DFT results

With HSE06, we obtain for a free-standing 2D crystal of Sb<sub>2</sub>S<sub>3</sub> (-2% biaxial strain in its plane) a computed VBM–CBM gap of 2.0 eV.
With LDA+SOC, we obtain for YLa<sub>3</sub>N [Pm-3m] a computed VBM–CBM gap of 0.0 eV.
With HSE06, we obtain for HgRbCs<sub>2</sub>F<sub>6</sub> [Fm-3m] a computed VBM–CBM gap of 1.1 eV.
Calculations on Al<sub>2</sub>BAs<sub>3</sub> [I-4m2] (-0.5% biaxial strain in the (110) plane) with r²SCAN yield a computed VBM–CBM gap of 1.0 eV.